formula, symmetry, functional, remark, result
CaRh2Ge2, "I4/mmm, tetragonal", r2SCAN + spin-orbit coupling, "The undoped crystal's own electrons and holes change the coefficient by 10 μV/K or more up to 10²¹ per cm³ at 300 K, up to 10²¹ at 600 K and up to 10²¹ at 900 K, and the second set's often at heavier doping and lower temperature too. Those values hang on the overlap, and on giving electrons and holes the same relaxation time. HSE06 gives these bands no gap", "σ/τ (undoped, 300 K) 390 ×10¹⁸ per Ω m s; σ/τ (undoped, 600 K) 390 ×10¹⁸ per Ω m s; σ/τ (undoped, 900 K) 390 ×10¹⁸ per Ω m s"
AgCuHgSnS4, "I-4, tetragonal", r2SCAN + spin-orbit coupling, "The undoped crystal's own electrons and holes change the coefficient by 10 μV/K or more up to 10¹⁹ per cm³ at 300 K, up to 10²⁰ at 600 K and up to 10²⁰ at 900 K, and the second set's often at heavier doping and lower temperature too. Those values, of which some even have their sign reversed, hang on the gap, and on giving electrons and holes the same relaxation time. r2SCAN usually makes a gap too narrow. HSE06 gives these bands a gap of 0.72 eV", "intrinsic a-axis conductivity normalised by the relaxation time τ at room temperature 0.47 ×10¹⁸ per Ω m s; intrinsic a-axis conductivity normalised by the relaxation time τ at 600 K 1.5 ×10¹⁸ per Ω m s; intrinsic a-axis conductivity normalised by the relaxation time τ at 900 K 3.1 ×10¹⁸ per Ω m s; conductivity-to-relaxation-time ratio (undoped, c direction, 300 K) 0.45 ×10¹⁸ per Ω m s; conductivity-to-relaxation-time ratio (undoped, c direction, 600 K) 1.6 ×10¹⁸ per Ω m s; conductivity-to-relaxation-time ratio (undoped, c direction, 900 K) 3.2 ×10¹⁸ per Ω m s"
Sn3SeS3, P21/m, HSE06 + spin-orbit coupling, -, undoped σ/τ along the least conducting axis at room temperature 0.012 ×10¹⁸ per Ω m s; undoped σ/τ along the least conducting axis at 600 K 0.22 ×10¹⁸ per Ω m s; undoped σ/τ along the least conducting axis at 900 K 0.79 ×10¹⁸ per Ω m s
ZnSnP14, "Pnma, orthorhombic", HSE06 hybrid DFT, -, "intrinsic a-axis conductivity normalised by the relaxation time τ at 900 K 4.8e-05 ×10¹⁸ per Ω m s; intrinsic b-axis conductivity normalised by the relaxation time τ at 900 K 0.00024 ×10¹⁸ per Ω m s; conductivity-to-relaxation-time ratio (undoped, c direction, 900 K) 9.1e-05 ×10¹⁸ per Ω m s"
TeSe2, "P-3m1, trigonal", r2SCAN + spin-orbit coupling, "The undoped crystal's own electrons and holes change the coefficient by 10 μV/K or more up to 10¹⁹ per cm³ at 300 K, up to 10²⁰ at 600 K and up to 10²⁰ at 900 K, and the second set's often at heavier doping and lower temperature too. Those values hang on the gap, and on giving electrons and holes the same relaxation time. r2SCAN usually makes a gap too narrow. HSE06 gives these bands a gap of 0.15 eV", "σ/τ (undoped, 300 K) 0.40 ×10¹⁸ per Ω m s; σ/τ (undoped, 600 K) 1.8 ×10¹⁸ per Ω m s; σ/τ (undoped, 900 K) 4.4 ×10¹⁸ per Ω m s"
Ca2GaGeN, "P21/m, monoclinic", HSE06 + spin-orbit coupling, -, "σ/τ (undoped, 300 K) 0.0011 ×10¹⁸ per Ω m s; σ/τ (undoped, 600 K) 0.18 ×10¹⁸ per Ω m s; σ/τ (undoped, 900 K) 1.2 ×10¹⁸ per Ω m s"
arsenopyrite-type RhP2, P21/c, r2SCAN + spin-orbit coupling, "The undoped crystal's own electrons and holes change the coefficient by 10 μV/K or more up to 10¹⁹ per cm³ at 600 K and up to 10¹⁹ at 900 K, and the second set's often at heavier doping and lower temperature too. Those values hang on the gap, and on giving electrons and holes the same relaxation time. r2SCAN usually makes a gap too narrow. HSE06 gives these bands a gap of 0.81 eV", "intrinsic electrical conductivity in the most conductive direction divided by the relaxation time at room temperature 0.00088 ×10¹⁸ per Ω m s; intrinsic electrical conductivity in the most conductive direction divided by the relaxation time at 600 K 0.22 ×10¹⁸ per Ω m s; intrinsic electrical conductivity in the most conductive direction divided by the relaxation time at 900 K 1.8 ×10¹⁸ per Ω m s; σ2/τ (undoped, 300 K) 0.00064 ×10¹⁸ per Ω m s; σ2/τ (undoped, 600 K) 0.15 ×10¹⁸ per Ω m s; σ2/τ (undoped, 900 K) 1.2 ×10¹⁸ per Ω m s"
Ag2Se (disilver selenide), "Pnma, orthorhombic", r2SCAN + spin-orbit coupling, "The undoped crystal's own electrons and holes change the coefficient by 10 μV/K or more up to 10¹⁹ per cm³ at 300 K, up to 10²⁰ at 600 K and up to 10²⁰ at 900 K, and the second set's often at heavier doping and lower temperature too. Those values hang on the gap, and on giving electrons and holes the same relaxation time. r2SCAN usually makes a gap too narrow. HSE06 gives these bands a gap of 0.28 eV", "conductivity-to-relaxation-time ratio (undoped, c direction, 300 K) 1.2 ×10¹⁸ per Ω m s; conductivity-to-relaxation-time ratio (undoped, c direction, 600 K) 4.9 ×10¹⁸ per Ω m s; conductivity-to-relaxation-time ratio (undoped, c direction, 900 K) 9.5 ×10¹⁸ per Ω m s"
Ge3As2P, "C2/m, monoclinic", r2SCAN + spin-orbit coupling, "The undoped crystal's own electrons and holes change the coefficient by 10 μV/K or more up to 10¹⁸ per cm³ at 600 K and up to 10¹⁹ at 900 K, and the second set's often at heavier doping and lower temperature too. Those values hang on the gap, and on giving electrons and holes the same relaxation time. r2SCAN usually makes a gap too narrow. HSE06 gives these bands a gap of 0.98 eV", "intrinsic electrical conductivity in the most conductive direction divided by the relaxation time at 600 K 0.018 ×10¹⁸ per Ω m s; intrinsic electrical conductivity in the most conductive direction divided by the relaxation time at 900 K 0.29 ×10¹⁸ per Ω m s; σ2/τ (undoped, 600 K) 0.011 ×10¹⁸ per Ω m s; σ2/τ (undoped, 900 K) 0.21 ×10¹⁸ per Ω m s; undoped σ/τ along the least conducting axis at 600 K 0.0081 ×10¹⁸ per Ω m s; undoped σ/τ along the least conducting axis at 900 K 0.12 ×10¹⁸ per Ω m s"
AgCd2GaSe4, "I-42m, tetragonal", HSE06 + spin-orbit coupling, -, "σ/τ (undoped, 900 K) 0.00095 ×10¹⁸ per Ω m s"
Ag2SnTe3, "Cmc21, orthorhombic", r2SCAN + spin-orbit coupling, "The undoped crystal's own electrons and holes change the coefficient by 10 μV/K or more up to 10¹⁸ per cm³ at 300 K, up to 10¹⁹ at 600 K and up to 10²⁰ at 900 K, and the second set's often at heavier doping and lower temperature too. Those values, of which some even have their sign reversed, hang on the gap, and on giving electrons and holes the same relaxation time. r2SCAN usually makes a gap too narrow. HSE06 gives these bands a gap of 0.38 eV", "conductivity-to-relaxation-time ratio (undoped, c direction, 300 K) 0.22 ×10¹⁸ per Ω m s; conductivity-to-relaxation-time ratio (undoped, c direction, 600 K) 1.0 ×10¹⁸ per Ω m s; conductivity-to-relaxation-time ratio (undoped, c direction, 900 K) 2.5 ×10¹⁸ per Ω m s"
Bi2Sn5S8, "P-3m1, trigonal", HSE06 + spin-orbit coupling, -, intrinsic a-axis conductivity normalised by the relaxation time τ at room temperature 3.8 ×10¹⁸ per Ω m s; intrinsic a-axis conductivity normalised by the relaxation time τ at 600 K 6.9 ×10¹⁸ per Ω m s; intrinsic a-axis conductivity normalised by the relaxation time τ at 900 K 10 ×10¹⁸ per Ω m s
Cu2C3S3, "P-1, triclinic", r2SCAN + spin-orbit coupling, "The undoped crystal's own electrons and holes change the coefficient by 10 μV/K or more up to 10²¹ per cm³ at 300 K, up to 10²¹ at 600 K and up to 10²¹ at 900 K, and the second set's often at heavier doping and lower temperature too. Those values, of which some even have their sign reversed, hang on the overlap, and on giving electrons and holes the same relaxation time. r2SCAN can close a real gap. HSE06 gives these bands no gap", undoped σ/τ along the least conducting axis at room temperature 20 ×10¹⁸ per Ω m s; undoped σ/τ along the least conducting axis at 600 K 20 ×10¹⁸ per Ω m s; undoped σ/τ along the least conducting axis at 900 K 20 ×10¹⁸ per Ω m s
stannite copper zinc silicon selenide, -, r2SCAN + spin-orbit coupling, "The undoped crystal's own electrons and holes change the coefficient by 10 μV/K or more up to 10¹⁸ per cm³ at 900 K, and the second set's often at heavier doping and lower temperature too. Those values hang on the gap, and on giving electrons and holes the same relaxation time. r2SCAN usually makes a gap too narrow. HSE06 gives these bands a gap of 1.50 eV", "σ/τ (undoped, 600 K) 0.0024 ×10¹⁸ per Ω m s; σ/τ (undoped, 900 K) 0.059 ×10¹⁸ per Ω m s"
Tl2HgSnTe4, "I-42m, tetragonal", HSE06 + spin-orbit coupling, -, "intrinsic a-axis conductivity normalised by the relaxation time τ at room temperature 0.0012 ×10¹⁸ per Ω m s; intrinsic a-axis conductivity normalised by the relaxation time τ at 600 K 0.12 ×10¹⁸ per Ω m s; intrinsic a-axis conductivity normalised by the relaxation time τ at 900 K 0.73 ×10¹⁸ per Ω m s; conductivity-to-relaxation-time ratio (undoped, c direction, 300 K) 0.0012 ×10¹⁸ per Ω m s; conductivity-to-relaxation-time ratio (undoped, c direction, 600 K) 0.12 ×10¹⁸ per Ω m s; conductivity-to-relaxation-time ratio (undoped, c direction, 900 K) 0.76 ×10¹⁸ per Ω m s"
AgInHfS4, Imma, r2SCAN + spin-orbit coupling, "The undoped crystal's own electrons and holes change the coefficient by 10 μV/K or more up to 10¹⁸ per cm³ at 900 K, and the second set's often at heavier doping and lower temperature too. Those values hang on the gap, and on giving electrons and holes the same relaxation time. r2SCAN usually makes a gap too narrow. HSE06 gives these bands a gap of 1.55 eV", "intrinsic a-axis conductivity normalised by the relaxation time τ at 600 K 0.00033 ×10¹⁸ per Ω m s; intrinsic a-axis conductivity normalised by the relaxation time τ at 900 K 0.016 ×10¹⁸ per Ω m s; intrinsic b-axis conductivity normalised by the relaxation time τ at 600 K 0.00034 ×10¹⁸ per Ω m s; intrinsic b-axis conductivity normalised by the relaxation time τ at 900 K 0.016 ×10¹⁸ per Ω m s; conductivity-to-relaxation-time ratio (undoped, c direction, 600 K) 0.00030 ×10¹⁸ per Ω m s; conductivity-to-relaxation-time ratio (undoped, c direction, 900 K) 0.015 ×10¹⁸ per Ω m s"
BiSbTe2S, "R3m, rhombohedral", HSE06 + spin-orbit coupling, -, "σ/τ (undoped, 600 K) 0.61 ×10¹⁸ per Ω m s; σ/τ (undoped, 900 K) 1.6 ×10¹⁸ per Ω m s"
Mg3HfTi2N6, C2/m, HSE06 + spin-orbit coupling, -, "intrinsic electrical conductivity in the most conductive direction divided by the relaxation time at 900 K 0.0011 ×10¹⁸ per Ω m s; σ2/τ (undoped, 900 K) 0.0011 ×10¹⁸ per Ω m s; undoped σ/τ along the least conducting axis at 900 K 0.00072 ×10¹⁸ per Ω m s"
ZnSnSbP, "Cc, monoclinic", HSE06 + spin-orbit coupling, -, "intrinsic electrical conductivity in the most conductive direction divided by the relaxation time at 600 K 0.00082 ×10¹⁸ per Ω m s; intrinsic electrical conductivity in the most conductive direction divided by the relaxation time at 900 K 0.033 ×10¹⁸ per Ω m s; σ2/τ (undoped, 600 K) 0.00042 ×10¹⁸ per Ω m s; σ2/τ (undoped, 900 K) 0.018 ×10¹⁸ per Ω m s; undoped σ/τ along the least conducting axis at 600 K 0.00023 ×10¹⁸ per Ω m s; undoped σ/τ along the least conducting axis at 900 K 0.011 ×10¹⁸ per Ω m s"
ZrP2S6, "P42/m, tetragonal", r2SCAN + spin-orbit coupling, -, "σ/τ (undoped, 900 K) 6.1e-05 ×10¹⁸ per Ω m s"
BiO2 (dibismuth tetroxide), "C2/c, monoclinic", r2SCAN + spin-orbit coupling, -, "intrinsic electrical conductivity in the most conductive direction divided by the relaxation time at 900 K 0.0011 ×10¹⁸ per Ω m s; σ2/τ (undoped, 900 K) 0.00070 ×10¹⁸ per Ω m s; undoped σ/τ along the least conducting axis at 900 K 0.00042 ×10¹⁸ per Ω m s"
C20H12FeN8Pt, P-1, r2SCAN + spin-orbit coupling, -, "intrinsic electrical conductivity in the most conductive direction divided by the relaxation time at 900 K 0.00058 ×10¹⁸ per Ω m s; σ2/τ (undoped, 900 K) 0.00045 ×10¹⁸ per Ω m s; undoped σ/τ along the least conducting axis at 900 K 4.2e-05 ×10¹⁸ per Ω m s"
Ag3VO4, I-42m, r2SCAN + spin-orbit coupling, "The undoped crystal's own electrons and holes change the coefficient by 10 μV/K or more up to 10¹⁸ per cm³ at 600 K and up to 10¹⁹ at 900 K, and the second set's often at heavier doping and lower temperature too. Those values, of which some even have their sign reversed, hang on the gap, and on giving electrons and holes the same relaxation time. r2SCAN usually makes a gap too narrow. HSE06 gives these bands a gap of 1.98 eV", "σ/τ (undoped, 600 K) 0.0028 ×10¹⁸ per Ω m s; σ/τ (undoped, 900 K) 0.077 ×10¹⁸ per Ω m s"
Ba3MgGe2, "Ibam, orthorhombic", r2SCAN + spin-orbit coupling, "The undoped crystal's own electrons and holes change the coefficient by 10 μV/K or more up to 10¹⁹ per cm³ at 600 K and up to 10²⁰ at 900 K, and the second set's often at heavier doping and lower temperature too. Those values, of which some even have their sign reversed, hang on the gap, and on giving electrons and holes the same relaxation time. r2SCAN usually makes a gap too narrow. HSE06 gives these bands a gap of 0.46 eV", "σ/τ (undoped, 300 K) 0.0066 ×10¹⁸ per Ω m s; σ/τ (undoped, 600 K) 0.33 ×10¹⁸ per Ω m s; σ/τ (undoped, 900 K) 1.5 ×10¹⁸ per Ω m s"
ZnSb2, P21/c, r2SCAN + spin-orbit coupling, "The undoped crystal's own electrons and holes change the coefficient by 10 μV/K or more up to 10¹⁸ per cm³ at 600 K and up to 10¹⁹ at 900 K, and the second set's often at heavier doping and lower temperature too. Those values hang on the gap, and on giving electrons and holes the same relaxation time. r2SCAN usually makes a gap too narrow. HSE06 gives these bands a gap of 0.80 eV", "intrinsic electrical conductivity in the most conductive direction divided by the relaxation time at room temperature 0.00016 ×10¹⁸ per Ω m s; intrinsic electrical conductivity in the most conductive direction divided by the relaxation time at 600 K 0.086 ×10¹⁸ per Ω m s; intrinsic electrical conductivity in the most conductive direction divided by the relaxation time at 900 K 0.91 ×10¹⁸ per Ω m s; σ2/τ (undoped, 300 K) 5.1e-05 ×10¹⁸ per Ω m s; σ2/τ (undoped, 600 K) 0.023 ×10¹⁸ per Ω m s; σ2/τ (undoped, 900 K) 0.22 ×10¹⁸ per Ω m s"
LiBa2Si3, Fddd, r2SCAN + spin-orbit coupling, "The undoped crystal's own electrons and holes change the coefficient by 10 μV/K or more up to 10¹⁹ per cm³ at 300 K, up to 10²⁰ at 600 K and up to 10²¹ at 900 K, and the second set's often at heavier doping and lower temperature too. Those values, of which some even have their sign reversed, hang on the gap, and on giving electrons and holes the same relaxation time. r2SCAN usually makes a gap too narrow. HSE06 gives these bands a gap of 0.34 eV", intrinsic a-axis conductivity normalised by the relaxation time τ at room temperature 0.057 ×10¹⁸ per Ω m s; intrinsic a-axis conductivity normalised by the relaxation time τ at 600 K 1.0 ×10¹⁸ per Ω m s; intrinsic a-axis conductivity normalised by the relaxation time τ at 900 K 3.0 ×10¹⁸ per Ω m s; intrinsic b-axis conductivity normalised by the relaxation time τ at room temperature 0.069 ×10¹⁸ per Ω m s; intrinsic b-axis conductivity normalised by the relaxation time τ at 600 K 1.5 ×10¹⁸ per Ω m s; intrinsic b-axis conductivity normalised by the relaxation time τ at 900 K 4.5 ×10¹⁸ per Ω m s
AgZnGaTe3, "Cm, monoclinic", HSE06 + spin-orbit coupling, -, "σ/τ (undoped, 600 K) 0.00088 ×10¹⁸ per Ω m s; σ/τ (undoped, 900 K) 0.028 ×10¹⁸ per Ω m s"
ordered Sr3Sb0.5P1.5, "P21/m, monoclinic", HSE06 + spin-orbit coupling, -, "σ/τ (undoped, 900 K) 0.0027 ×10¹⁸ per Ω m s"
orthorhombic AISe, -, HSE06 + spin-orbit coupling, -, "σ/τ (undoped, 600 K) 0.00023 ×10¹⁸ per Ω m s; σ/τ (undoped, 900 K) 0.011 ×10¹⁸ per Ω m s"
Ag3AsO4 (trisilver arsenate), "P-43n, cubic", HSE06 + spin-orbit coupling, -, "σ/τ (undoped, 900 K) 0.0060 ×10¹⁸ per Ω m s"
LuAuGe, P63mc, r2SCAN + spin-orbit coupling, "The undoped crystal's own electrons and holes change the coefficient by 10 μV/K or more up to 10²⁰ per cm³ at 300 K, up to 10²⁰ at 600 K and up to 10²⁰ at 900 K, and the second set's often at heavier doping and lower temperature too. Those values, of which some even have their sign reversed, hang on the overlap, and on giving electrons and holes the same relaxation time. r2SCAN can close a real gap", "intrinsic a-axis conductivity normalised by the relaxation time τ at room temperature 38 ×10¹⁸ per Ω m s; intrinsic a-axis conductivity normalised by the relaxation time τ at 600 K 43 ×10¹⁸ per Ω m s; intrinsic a-axis conductivity normalised by the relaxation time τ at 900 K 50 ×10¹⁸ per Ω m s; conductivity-to-relaxation-time ratio (undoped, c direction, 300 K) 17 ×10¹⁸ per Ω m s; conductivity-to-relaxation-time ratio (undoped, c direction, 600 K) 19 ×10¹⁸ per Ω m s; conductivity-to-relaxation-time ratio (undoped, c direction, 900 K) 24 ×10¹⁸ per Ω m s"
Bi2GeTe4, "R-3m, rhombohedral", HSE06 + spin-orbit coupling, -, "intrinsic a-axis conductivity normalised by the relaxation time τ at room temperature 0.24 ×10¹⁸ per Ω m s; intrinsic a-axis conductivity normalised by the relaxation time τ at 600 K 1.6 ×10¹⁸ per Ω m s; intrinsic a-axis conductivity normalised by the relaxation time τ at 900 K 4.3 ×10¹⁸ per Ω m s; conductivity-to-relaxation-time ratio (undoped, c direction, 300 K) 0.016 ×10¹⁸ per Ω m s; conductivity-to-relaxation-time ratio (undoped, c direction, 600 K) 0.25 ×10¹⁸ per Ω m s; conductivity-to-relaxation-time ratio (undoped, c direction, 900 K) 1.0 ×10¹⁸ per Ω m s"